With r2SCAN+U, we obtain for K2Cr(CO3)(PO4) in P21/m a magnetic moment of 0.00 μB/atom.
Calculations on FeRh (iron rhodium) in Pmma, #51 with PBEsol+SOC (remark: not the ground state) yield a magnetic moment of 1.02 μB/atom. In experiments on FeRh (CsCl-type, Pm-3m), the saturation moment per atom is 1.85 μB (polycrystal, 52.0 at.% Rh; high-temperature ferromagnetic phase, extrapolated to 0 K, magnetization).